Computed values

Task: estimate the r2SCAN+U+rVV10 result for MnMo₂O₈ (P1̄, no. 2) (for T = 600 K).
Answer: lattice thermal conductivity 4.4 W/m·K, lattice thermal conductivity κ_pure of isotopically pure material 4.4 W/m·K, lattice thermal conductivity at a grain size of 100 nm 3.3 W/m·K, thermal diffusivity due to phonons 1.5 mm²/s, C_V 2.96 MJ/(m³ K) and heat-capacity-weighted anharmonic phonon linewidth as a percentage of frequency 3.2

Task: estimate the r2SCAN+rVV10 with HSE06 band edges result for a fluorine dopant on a sulfur site in MgAl₂S₄ (magnesium thioaluminate) (R3̄m, no. 166) (6c site (0, 0, 0.3), most favorable growth conditions for this defect).
Answer: formation energy at the VBM for charge state +1 -1.13 eV and formation energy at the VBM for charge state -1 4.08 eV

Q: What does r2SCAN+rVV10 give for KAuI2 (R-3m)?
A: The absolute value of the nuclear quadrupole coupling constant of iodine is 804 MHz and the highest ν_NQR(I) is 241 MHz.

Q: What does r²SCAN give for Y₁₂Ni₆In (Im3̄, no. 204)?
A: The interstitial electron count per f.u. is 1.35.

Task: estimate the r²SCAN result for Pd₂RuO₆ (P4₂/mnm, no. 136).
Answer: average Pd Bader charge 1.55 e, average Ru Bader charge 2.01 e and average O Bader charge -0.85 e

Q: What does r²SCAN give for Hf₃Cu₂Ge₃ (Cmcm, no. 63)?
A: The principal EFG component V_zz at the Cu site is -1.69 ×10²¹ V/m², the quadrupole asymmetry parameter for copper is 0.81, the absolute value of the nuclear quadrupole coupling constant of copper is 9.00 MHz and the highest ν_NQR(Cu) is 4.97 MHz.

Task: estimate the r2SCAN+rVV10 result for an atomically thin sheet of BaBi₂O₄ (R3̄m, no. 166) (2 ML).
Answer: electron effective mass m* 1.47 m0

Q: What does GGA-PBEsol give for Cd₄SnS₄Te (R3m, no. 160)?
A: The bulk modulus is 72 GPa.

Q: What does r²SCAN give for Cr₃Al (Pm3̄n, no. 223)?
A: The maximum spin moment within an atomic sphere is 2.94 Bohr magnetons.

Task: estimate the r2SCAN+rVV10 shifted to the HSE06 gap result for Pb3O(BO3)F (Pbcm).
Answer: direct absorption edge (α = 1 μm⁻¹) 3.62 eV, calculated optical absorption onset relative to E_g 0.47 eV, direct absorption edge (α = 10 μm⁻¹) 4.34 eV, linear absorption coefficient (direct transitions, 589 nm) 0.00 per μm and maximum theoretical PV efficiency for a 0.5-micrometer-thick absorber (direct absorption only) 0.9 %

Task: estimate the r²SCAN result for trirutile magnesium antimonate.
Answer: elastic modulus c11 254 GPa, elastic modulus c12 155 GPa, elastic modulus c13 119 GPa, elastic modulus c33 411 GPa, elastic modulus c44 107 GPa and elastic modulus c66 200 GPa

Q: What does r2SCAN + spin-orbit coupling give for ThCr2Si2-type BaCu₂S₂ (remark: The undoped crystal's own electrons and holes change the coefficient by 10 μV/K or more up to 10¹⁸ per cm³ at 600 K and up to 10¹⁹ at 900 K, and the second set's often at heavier doping and lower temperature too. Those values, of which some even have their sign reversed, hang on the gap, and on giving electrons and holes the same relaxation time. r2SCAN usually makes a gap too narrow. HSE06 gives these bands a gap of 1.45 eV)?
A: The σ/τ (undoped, 600 K) is 0.010 ×10¹⁸ per Ω m s and the σ/τ (undoped, 900 K) is 0.19 ×10¹⁸ per Ω m s.